Simulation summary

compound	symmetry	case	theory	result
NbN (niobium nitride)	P6̄2m, no. 189	-	r2SCAN	wavelength (dip in reflectance) 680 nm; reflectance (dip in reflectance) 42 %
Zr0.75Cr0.25O2	P21/c	random alloy	r2SCAN	density 5.65 g/cm³
Na₄Yb₂GeP₄	Cc, no. 9	-	r2SCAN	nearest neighbours (Ge–P) 2.32 Å; nearest neighbours (Na–P) 2.77 Å; nearest neighbours (Yb–P) 2.86 Å
Al₂SnTe	I4̄2d, no. 122	T/K = 600	r2SCAN+rVV10	lattice thermal conductivity (a) 8.4 W/(m K); lattice thermal conductivity (b) 8.4 W/(m K); lattice thermal conductivity (c) 7.3 W/(m K)
Sr₂Mg₁₂Pd₇	P6̄, no. 174	-	r2SCAN	states at the Fermi level per eV per atom of its element (Sr 4d) 0.51; states at the Fermi level per eV per atom of its element (Pd 4d) 0.086
Cd₂SSe	P4̄m2, no. 115	-	LDA	calculated band gap 0.62 eV
B2 TiPt	Pm-3m	-	r2SCAN	states at the Fermi level per eV per atom of its element (Ti 3d) 1.76; states at the Fermi level per eV per atom of its element (Pt 5d) 0.46
C6H5AlO6P2	P21/c	-	r2SCAN+rVV10	electrons per atom (filled shells, P 3p) 1.3; band centre from the valence band top (filled shells, P 3p) -5.66 eV; electrons per atom (filled shells, O 2p) 5.1; band centre from the valence band top (filled shells, O 2p) -3.28 eV